Computed values

Formula	Symmetry	Case	Theory	Pt–neighbour distance averaged over the 8 closest atoms [Å]
V10PtRh	Pmmm	1 + 1 superlattice	DFT (r2SCAN)	2.612